Calculated properties

r²SCAN+rVV10 shifted to the HSE06 gap gives KSmTe2 (space group R-3m) a refractive index at 589 nm (across c) of 2.92 and a refractive index at 589 nm (along c) of 2.59. r²SCAN+rVV10 predicts that BaYTe2F (space group P4/mmm, #123) has an energy above hull of 82 meV/atom, a cohesive energy of 5.05 eV/atom, a density of 5.29 g/cm³ and a formation energy with spin-orbit coupling of -2.550 eV/atom. r²SCAN+U and HSE06 predicts that MgV$_{4}$O$_{8}$ (space group C2) has a static permittivity of 14. r²SCAN gives the Sr$_{4}$Pd$_{5}$As$_{3}$(11$\bar{2}$8) surface (space group P$\bar{6}$m2) a surface energy of 0.9 J/m². r²SCAN with HSE06 band edges predicts that a native Sc interstitial ($\mathrm{Sc_{i}}$) in Y$_{3}$ScO$_{6}$ (space group Ia$\bar{3}$) (at the chemical potential limit most favorable to the defect) has a formation energy with Fermi level at valence band top (charge +3) of -9.43 eV, a formation energy with Fermi level at valence band top (charge +2) of -5.71 eV, a formation energy with Fermi level at valence band top (charge +1) of -1.27 eV, a formation energy with Fermi level at valence band top (charge 0) of 3.34 eV, a formation energy with Fermi level at valence band top (charge -1) of 8.16 eV and a formation energy with Fermi level at valence band top (charge -2) of 13.28 eV. r²SCAN predicts that TiTaCo (space group Fmmm) has an energy of formation of -0.2 eV per atom. r²SCAN+rVV10 gives W$_{3}$C$_{15}$As$_{2}$O$_{15}$ (space group P$\bar{1}$) a depth of the self-trapped electron's level of 1.30 eV and an electron self-trapping energy of 0.46 eV. r²SCAN+rVV10 gives C$_{16}$H$_{14}$O$_{6}$ (space group Pba2) a calculated band gap of 2.7 eV. r²SCAN gives CaAg$_{2}$Au (space group Cmcm) a volume of 21 Å³ per atom. r²SCAN gives Y$_{3}$Rh$_{8}$Sn (space group R3m) a mean Bader charge (Y) of 1.68 e, a mean Bader charge (Rh) of -0.67 e and a mean Bader charge (Sn) of 0.34 e. GGA-PBEsol predicts that Ru$_{2}$Si (space group C2/m) has a calculated band gap of 0.0 eV. r²SCAN+U predicts that YMn2O5 (space group Pbam) has a net moment of 0.0 μB per atom. r²SCAN predicts that Zr$_{4}$FeN$_{2}$ (space group Cmcm) (non-spin-polarized) (remark: doubtful: it includes the strain energy of another functional's geometry) has an energy relative to the ferromagnetic start of 72.01 meV per Fe atom. r²SCAN gives CaB$_{2}$S$_{4}$ (space group Cc) a hole mass (along [101]) of 1.1 m_e, a hole mass (along b) of 2.0 m_e and a hole mass (at 3° from [10−1]) of 4.5 m_e. r²SCAN predicts that Zr$_{3}$Fe$_{2}$Zn$_{3}$ (space group P$\bar{6}$2m) (remark: metallic, and in good metals electrons carry most of the heat) has a bulk over shear modulus of 2.17, a longitudinal sound speed of 4.93 km/s, a transverse sound speed of 2.64 km/s, a mean sound speed of 2.94 km/s, a Debye temperature of 340 K and a minimum lattice thermal conductivity of 0.86 W/(m K). r²SCAN predicts that Sm$_{3}$FeAlS$_{7}$ (space group P6$_{3}$) (temperature: 300 K) has a lattice thermal conductivity of 0.67 W/(m K), an isotopically pure lattice thermal conductivity of 0.67 W/(m K), a lattice thermal conductivity in 100 nm grains of 0.59 W/(m K), a lattice thermal diffusivity of 0.38 mm²/s, an isochoric heat capacity of 1.76 MJ/(m³ K) and a heat capacity weighted anharmonic linewidth percent of frequency of 7.2. r²SCAN predicts that ScMgRh (space group Pnma) has an absorption of a small sphere in water (400 to 700 nm) of 17 μm²/μm³ and an absorption of a small sphere in water (700 to 1350 nm) of 4.8 μm²/μm³. r²SCAN gives beta-SnB$_{4}$O$_{7}$ (temperature: 600 K) a frequency below which heat is carried in 100 nm grains (50%) of 286 cm-1 and a frequency below which heat is carried in 100 nm grains (90%) of 702 cm-1. r²SCAN+rVV10 with HSE06 band edges gives the WSi$_{2}$N$_{4}$/BiI$_{3}$ vdW heterojunction (remark: this method failed a lab check: barrier for holes) a hole barrier from the lower sheet into the upper of -1.124 eV. r²SCAN with spin–orbit coupling gives Sc2Co3Si (space group R-3m) an orbital moments (spins along c, Co) of 0.054 μB and an orbital moments (spins along a, Co) of 0.055 μB. r²SCAN gives Ba$_{3}$AgSn (space group P2$_{1}$/m) an electrons per atom (filled shells, Sn 5p) of 4.3 and a band centre from the Fermi level (filled shells, Sn 5p) of -1.30 eV. r²SCAN+rVV10 gives Sr$_{2}$CuSbP (space group Cmc2$_{1}$) a field gradient Vzz (Cu) of 6.22 ×10²¹ V/m², a field gradient's asymmetry (Cu) of 0.88, a quadrupole coupling size (Cu) of 33.1 MHz, a highest NQR line (Cu) of 18.5 MHz, a field gradient Vzz (Sb) of 27.0 ×10²¹ V/m² and a field gradient's asymmetry (Sb) of 0.50. r²SCAN gives Ca$_{6}$Al$_{2}$Sb (space group Immm) a mean Bader basin volume (Ca) of 19.2 Å³, a mean Bader basin volume (Al) of 47.9 Å³ and a mean Bader basin volume (Sb) of 63.0 Å³. r²SCAN predicts that inverse spinel Zn$_{2}$SnO$_{4}$ (space group Imma) has a volume of 12 Å³ per atom. r²SCAN+rVV10 with HSE06 band edges predicts that monoclinic ZrO$_{2}$(111) on α-Ge$_{3}$N$_{4}$(10$\bar{1}$0) has a valence offset (film less substrate) of -1.94 eV and a conduction offset (film less substrate) of -0.558 eV. PBE0 predicts that GaPSSe$_{3}$ (space group P1) has a lowest optical phonon at the zone centre (negative if imaginary) of 57.74 cm⁻¹. r²SCAN gives LiGd2Ru (space group Fm-3m) a states at the Fermi level per eV per atom of its element (Gd 5d) of 0.57, a states at the Fermi level per eV per atom of its element (Gd 4f) of 0.011 and a states at the Fermi level per eV per atom of its element (Ru 4d) of 0.32. r²SCAN predicts that Sc$_{4}$ZnSnN$_{2}$ (space group P$\bar{6}$m2) has a unscreened plasma energy of free electrons of 3.38 eV, a least unscreened plasma energy over polarisations of 1.40 eV, a lowest plasmon of 13.27 eV, a plasmonic quality −ε1/ε2 at 633 nm of 0.12, a sunlight absorbed by an opaque piece of 46 % and a daylight through a 10 nm film of 41 %. MACE-MPA-0 (machine-learned potential) gives Li6NCl3 (space group P-3m1) (remark: without LO-TO splitting) a top optical phonon of 656 cm⁻¹. r²SCAN predicts that PdCrTiO6 (space group P42nm) has an energy of formation of -2.0 eV per atom. r²SCAN gives ZrNiCd (space group Cmcm) a unscreened plasma energy of free electrons of 4.17 eV, a least unscreened plasma energy over polarisations of 2.01 eV, a lowest plasmon of 12.76 eV, a plasmonic quality −ε1/ε2 at 633 nm of 0.01, a sunlight absorbed by an opaque piece of 41 % and a daylight through a 10 nm film of 20 %. r²SCAN gives Sc$_{2}$PbTiO$_{6}$ (space group R3) (+1.2% biaxial strain parallel to (0001)) a lattice constant a of 5.502 Å, a lattice constant c of 14.43 Å, a density of 5.806 g/cm³, a mean distance to the nearest neighbour of 2.049 Å, a shortest distance from Ti to its first shell of neighbours of 1.948 Å and a longest distance from Ti to its first shell of neighbours of 2.058 Å.